| Compound | Symmetry | Method | Result |
|---|---|---|---|
| cubic Cs4Br3Cl | Im-3m, No. 229 | r2SCAN+D4 | unit cell volume 619.5 Å³; number of atoms in the cell 16 |
| rhombohedral CdZn | R-3m, No. 166 | PBEsol | cell volume (hexagonal axes) 107.5 Å³; number of formula units Z 3 |
| tetragonal Ba2YTaO6 | - | r2SCANh | unit cell volume (20 atoms) 300.2 Å³ |
| HfMoCN | P3m1 | PET-OMat-S (machine-learned potential) | cell volume (4 atoms) 43.88 Å³ |